Within HSE06+D3, C15 ZrFe2 [Fd-3m] is found to have a volume of the unit cell of 361.0 Å³ and a number of atoms in the cell of 24. Within DFT-PBEsol, Pt2CuAl [P2/m] is found to have a volume of the conventional unit cell (4 atoms) of 55.79 Å³.